Calculated properties

[DFT (PBEsol)] Cd2GaTaAs4 [Pmm2]: unit cell volume (8 atoms) = 204.2 Å³, volume per atom = 25.53 Å³
[PBE+D3] BaEu2ZnO5 [Pnma]: volume of the conventional unit cell (36 atoms) = 521.6 Å³
[M06-SX] MgIn2SiN4 [I-42m]: unit cell volume = 204.1 Å³, number of atoms in the cell = 16, volume per atom = 12.76 Å³
[SevenNet-0+D3(BJ) (machine-learned potential)] HgSiSe [Pmn21] (remark: doubtful: it relaxed to a cell whose proportions differ from the given one's by over 8%): conventional cell volume = 131.1 Å³, number of atoms in the cell = 6, volume per atom = 21.84 Å³